Task: estimate the r²SCAN result for BaPd2Sn (P63/mmc).
Answer: total magnetic moment per atom 0.00 μB/atom

Q: What does r2SCAN+rVV10 give for RbBr$_{6}$Cl (P1, #1)?
A: The Rb-site V$_{zz}$ is 1.41 ×10²¹ V/m², the EFG asymmetry parameter η at the Rb site is 0.67, the absolute value of eQV_zz/h at the rubidium nucleus is 4.54 MHz, the highest-frequency Rb NQR line is 2.43 MHz, the Cl-site V$_{zz}$ is -17.6 ×10²¹ V/m² and the EFG asymmetry parameter η at the Cl site is 0.94.